Calculated properties

[r2SCAN+rVV10] C12H12MnN10O2 (space group P21/c): Curie-Weiss temperature θCW = -1.1 K
[r²SCAN] TiV2Ga (space group Cmcm) (remark: With all its spins parallel, the crystal lies 5.4 meV per spin above this order in r2SCAN, which is far less than in the model. So its spins don't follow the model, and none of these values can be relied on): Curie-Weiss temperature θCW = -45 K
[r2SCAN+rVV10] C7H7CuNO6 (space group C2/c): Curie-Weiss temperature θCW = -4.1 K
[r2SCAN+U+rVV10] InCrCl6 (space group C2): Curie-Weiss temperature θCW = -8.8 K
[r2SCAN+U] Mn6O11F (space group Cm): Curie-Weiss temperature θCW = 43 K
[r²SCAN] FeSb2Se4 (space group C2/m): Curie-Weiss temperature θCW = -70 K
[r2SCAN+rVV10] manganese platinum selenide Mn2PtSe6 (space group C2/m): Curie-Weiss temperature θCW = 147 K
[r²SCAN] strontium niobium fluoride SrNbF6 (space group C2): Curie-Weiss temperature θCW = -0.13 K
[r²SCAN] Na3Fe2Br8 (space group C2/m): Curie-Weiss temperature θCW = 5.8 K
[r²SCAN] barium ruthenium fluoride BaRuF6 (space group P-1): Curie-Weiss temperature θCW = 1.3 K
[r²SCAN] Ti2NbZn6 (space group P6/mmm): Curie-Weiss temperature θCW = 87 K
[r²SCAN] yttrium ruthenium oxide Y2Ru2O7 (space group Fd-3m): Curie-Weiss temperature θCW = -450 K; vs lab value: Curie-Weiss temperature -1100 K (pyrochlore)
[r²SCAN] vanadium ruthenium arsenide VRuAs (space group Pnma): Curie-Weiss temperature θCW = -309 K
[r2SCAN+U] FeTiTaO6 (space group P42nm): Curie-Weiss temperature θCW = -23 K
[r2SCAN+U] magnesium vanadium oxide MgV4O10 (space group P-1): Curie-Weiss temperature θCW = 26 K
[r2SCAN+U] cobalt niobium oxide Co4Nb2O9 (space group P-3c1): Curie-Weiss temperature θCW = -8.9 K; vs lab value: Curie-Weiss temperature -10 K
[r2SCAN+U] Li4TaVO6 (space group C2): Curie-Weiss temperature θCW = -3.8 K
[r²SCAN] Gd2O2Se (space group P63/mmc): Curie-Weiss temperature θCW = -30 K
[r2SCAN+U] V(BF4)2 (space group C2/c): Curie-Weiss temperature θCW = 0.26 K